- Ti<sub>4</sub>NiAl<sub>11</sub> (No. 99): PBE volume 15.5 Å³/atom
- In2SSe2 (P-3m1): mBJ hole conductivity effective mass (directional harmonic mean) 0.454 m_e
- InTa<sub>2</sub>S<sub>4</sub> (No. 156): r2SCAN+rVV10 formation energy from the elements -1.07 eV atom⁻¹
- Tl<sub>3</sub>TaS<sub>4</sub> (No. 173): PBE mass density 4.91 g/cm3, signed distance to the hull of all other phases (positive above) 4 meV atom⁻¹, E<sub>coh</sub> 4.01 eV atom⁻¹